r²SCAN gives monoclinic Bi4ZnO9 (bismuth zinc oxide) in P2/c an elastic constant (C11) of 132 GPa, an elastic constant (C12) of 63.4 GPa, an elastic constant (C13) of 68.2 GPa, an elastic constant (C22) of 142 GPa, an elastic constant (C23) of 66.6 GPa and an elastic constant (C33) of 142 GPa.

r²SCAN gives cubic ZnCo4Se8 (zinc cobalt selenide) in F-43m (remark: metallic, and in good metals electrons carry most of the heat) a bulk over shear modulus of 3.82, a longitudinal sound speed of 3.91 km/s, a transverse sound speed of 1.72 km/s, a mean sound speed of 1.95 km/s, a Debye temperature of 216 K and a minimum lattice thermal conductivity of 0.57 W/(m K).

r²SCAN+rVV10 predicts that rhombohedral MgGaTeI2 in R3m has a formation energy of -0.90 eV/atom.

r²SCAN+rVV10 gives P42/mnm MoO2(100) on P2/c ScTaO4(11-1), fit 2 (remark: this method failed a lab check: work of separation) a work of separation of 0.972 J/m².

r²SCAN + spin-orbit coupling gives tetragonal CdZn4Se5 (cadmium zinc selenide) in I-4m2 a valence split off energy of 0.36 eV, a valence spin splitting of 0.00 meV and a conduction spin splitting of 0.00 meV.

r²SCAN gives Pd2As in P-62m a states at the Fermi level per eV per atom of its element (Pd 4d) of 0.40, a states at the Fermi level per eV per atom of its element (As 4s) of 0.13 and a states at the Fermi level per eV per atom of its element (As 4p) of 0.54.

HSE06 predicts that a neutral B interstitial in Zr3N in R-3c (32-atom cell) has a density of states within about 0.4 eV of the Fermi level of 0.515 states/eV per atom.

r²SCAN predicts that tetragonal intermetallic Sc3MgZr2 in P4/mmm has an absorption of a small sphere in water (400 to 700 nm) of 19 μm²/μm³ and an absorption of a small sphere in water (700 to 1350 nm) of 5.5 μm²/μm³.

r²SCAN+rVV10 predicts that Bi2TeS2 in R3m (at 300 K) has a frequency below which heat is carried (50%) of 23 cm-1 and a frequency below which heat is carried (90%) of 73 cm-1.

r²SCAN+rVV10 gives rhombohedral As2Se2S in R-3m an electron mass (in the ab plane) of 0.14 m_e and an electron mass (along c) of 0.50 m_e.

r²SCAN+rVV10 predicts that triclinic In2USnCl8 (indium uranium tin chloride) in P-1 has a sizes of spin moments (with spin-orbit coupling, U) of 1.77 μB and a net spin moment (with spin-orbit coupling) of 1.91 μB per formula unit.

GLLB-SC predicts that hexagonal indium monosulfide in P6_3/mmc (at 2 GPa) has a hole mass (harmonic mean over directions) of 0.352 m_e.